Calculated properties

When TlCuMnTeSe2 (P21/m) is calculated with r2SCAN, the resistivity times mean free path along worst axis is 66.9 ×10⁻¹⁶ Ω m² and the spin polarisation of current is 73 %.
When Ge₂Mg₃Ru₃Si (P-62m, no. 189) is calculated with r2SCAN, the resistivity times mean free path along worst axis is 40.3 ×10⁻¹⁶ Ω m².
When Nb₂PdPt (Cmmm, no. 65) is calculated with r2SCAN, the resistivity times mean free path along worst axis is 8.08 ×10⁻¹⁶ Ω m².
When Sr3CaRh8 (R3m) is calculated with r2SCAN, the resistivity times mean free path along worst axis is 16.3 ×10⁻¹⁶ Ω m² and the spin polarisation of current is 41 %.
When O₂W (P4₂/mnm, no. 136) is calculated with r2SCAN+U, the resistivity times mean free path along worst axis is 226 ×10⁻¹⁶ Ω m² and the spin polarisation of current is 100 %.
When GeHNi₂Pu (Cmcm, no. 63) is calculated with r2SCAN, the resistivity times mean free path along worst axis is 35.3 ×10⁻¹⁶ Ω m².
We ran r2SCAN on BaP₃Pd₅ (Cmcm, no. 63) and found that its resistivity times mean free path along worst axis is 55.2 ×10⁻¹⁶ Ω m².
We ran r2SCAN+U on FeO₇P₂ (P2₁/m, no. 11) and found that its resistivity times mean free path along worst axis is 199 ×10⁻¹⁶ Ω m² and its spin polarisation of current is -100 %.
We ran r2SCAN on AlHf₅Pb₂ (I4/mcm, no. 140) and found that its resistivity times mean free path along worst axis is 33.9 ×10⁻¹⁶ Ω m².
When Au₃Ca₂Ga₄Sb (P-4m2, no. 115) is calculated with r2SCAN, the resistivity times mean free path along worst axis is 32.1 ×10⁻¹⁶ Ω m².
When Ga₂Ir₂Sr (P4/nmm, no. 129) is calculated with r2SCAN, the resistivity times mean free path along worst axis is 46.3 ×10⁻¹⁶ Ω m².
When Ga₄Ir₃PtSr₂ (P-4m2, no. 115) is calculated with r2SCAN, the resistivity times mean free path along worst axis is 29.5 ×10⁻¹⁶ Ω m².
When Ga₂Hf₂Pt (P4/mbm, no. 127) is calculated with r2SCAN, the resistivity times mean free path along worst axis is 40.4 ×10⁻¹⁶ Ω m².
We ran r2SCAN+U on Cr₂O₈OsTl (Cmmm, no. 65) and found that its resistivity times mean free path along worst axis is 85.2 ×10⁻¹⁶ Ω m².
We ran r2SCAN on Ba₂In₇Zn (P-4m2, no. 115) and found that its resistivity times mean free path along worst axis is 46.5 ×10⁻¹⁶ Ω m².
When Al₅BaMg₇ (Imm2, no. 44) is calculated with r2SCAN, the resistivity times mean free path along worst axis is 21.0 ×10⁻¹⁶ Ω m².
We ran r2SCAN on Al₃GaZn (P2₁/m, no. 11) and found that its resistivity times mean free path along worst axis is 8.38 ×10⁻¹⁶ Ω m².
When Co₃PtSe₈ (C2/m, no. 12) is calculated with r2SCAN+rVV10, the resistivity times mean free path along worst axis is 26.2 ×10⁻¹⁶ Ω m².
We ran r2SCAN on In₂NOZr₆ (I4/mmm, no. 139) and found that its resistivity times mean free path along worst axis is 22.0 ×10⁻¹⁶ Ω m².
We ran r2SCAN on Ga₂Hf₂Sc (P4/mbm, no. 127) and found that its resistivity times mean free path along worst axis is 21.0 ×10⁻¹⁶ Ω m² and its spin polarisation of current is 48 %.
We ran r2SCAN on ScYZn₂ (P4/mmm, no. 123) and found that its resistivity times mean free path along worst axis is 12.7 ×10⁻¹⁶ Ω m².
When Ca₂Zn₃ (Immm, no. 71) is calculated with r2SCAN, the resistivity times mean free path along worst axis is 17.6 ×10⁻¹⁶ Ω m².
When Au₃Nb₁₀RuTa₂ (Pmmm, no. 47) is calculated with r2SCAN, the resistivity times mean free path along worst axis is 18.5 ×10⁻¹⁶ Ω m².
We ran r2SCAN on PtSc₂Sn (P2₁/m, no. 11) and found that its resistivity times mean free path along worst axis is 91.8 ×10⁻¹⁶ Ω m².